Formula & Symmetry & Functional & Result \\
\hline
IrLa & Pnma & r2SCAN & volume of the conventional unit cell (8 atoms) 192.1 Å³; volume per atom 24.01 Å³ \\
Mo3MnK4O12 & P1 & r²SCAN+U & volume of the conventional unit cell (Z = 2) 708.8 Å³; volume per atom 17.72 Å³ \\
MoTi2Hf2N5 & R3m & SevenNet-0 (machine-learned potential) & volume of the conventional unit cell (hexagonal axes) 315.9 Å³; number of formula units Z 3 \\
TaTiGe2Si2 & F222 & PET-MAD-S 1.6 (machine-learned potential) & volume of the conventional unit cell 359.9 Å³; number of atoms in the cell 24; volume per atom 14.99 Å³ \\
Zn2SSe & I-42d & Stillinger-Weber (force field) & volume of the conventional unit cell (16 atoms) 343.7 Å³; volume per atom 21.48 Å³ \\
GaMoCo2 & Fm-3m & r2SCAN & volume of the conventional unit cell (Z = 4) 201.1 Å³ \\
Be4CoSi & F-43m & r2SCAN & volume of the conventional unit cell (24 atoms) 200.4 Å³ \\
HgSiSe & P3m1 & PBEsol & volume of the conventional unit cell (Z = 1) 64.12 Å³; volume per atom 21.37 Å³ \\